Formula & Space group & measured & Method & Isochoric heat capacity C_V at T = 50 K [J/(mol K)] & Isochoric heat capacity C_V at T = 100 K [J/(mol K)] & Isochoric heat capacity C_V at T = 200 K [J/(mol K)] & Isochoric heat capacity C_V at T = 298 K [J/(mol K)] & Isochoric heat capacity C_V at T = 600 K [J/(mol K)] & Isochoric heat capacity C_V at T = 1000 K [J/(mol K)] \\
\hline
SrGeOS2 & P2_12_12_1, no. 19 & - & r²SCAN & 32.0 & 63.5 & 93.0 & 106.0 & 119.0 & 122.5 \\
SrNb2O6 & P21/c & heat capacity = 170.2 J/(mol K) (298.15 K) & r²SCAN & 24.3 & 71.1 & 137.7 & 171.9 & 207.9 & 217.8 \\
SrP3 & C2/m, no. 12 & - & r²SCAN & 22.8 & 49.2 & 76.8 & 87.6 & 96.4 & 98.4 \\
ScAgPo2 & P-3m1, no. 164 & - & r²SCAN+rVV10 & 59.6 & 84.4 & 95.2 & 97.6 & 99.2 & 99.6 \\
MnHC2O3 & P21/c & - & r²SCAN & 18.2 & 45.5 & 79.8 & 102.2 & 137.2 & 154.7 \\
Ni3PtO2(BO3)2 & C2/m, no. 12 & - & r²SCAN+U & 21 & 78 & 174 & 230 & 304 & 330 \\
SrMgP2O7 & P2_1/c, no. 14 & - & r²SCAN & 29 & 75 & 140 & 179 & 236 & 258 \\
CaGeWO6 & P-31c, no. 163 & - & r²SCAN & 25.2 & 64.8 & 126.9 & 164.7 & 205.2 & 216.9 \\
Y2O2(SO4) & C2/c, no. 15 & - & r²SCAN & 22.5 & 66.6 & 123.3 & 155.7 & 198.0 & 214.2 \\
CsBeCrSe3 & Cmcm, no. 63 & - & r²SCAN+rVV10 & 48.6 & 91.2 & 124.2 & 136.2 & 145.8 & 148.2 \\
La2B8O15 & P2/c, no. 13 & - & r²SCAN & 30 & 92 & 217 & 325 & 503 & 572 \\
MgAuF5 & P-1, no. 2 & - & r²SCAN & 33.6 & 72.8 & 120.4 & 142.8 & 165.2 & 170.8 \\